Simulation summary

| Compound | Functional | Remark | Valence offset (film less substrate) [eV] | Conduction offset (film less substrate) [eV] |
|---|---|---|---|---|
| NaHoS2(0001) on a MgBr2(0001) substrate | r²SCAN+rVV10 with HSE06 band edges | 4f levels left out | 4.30 | 1.95 |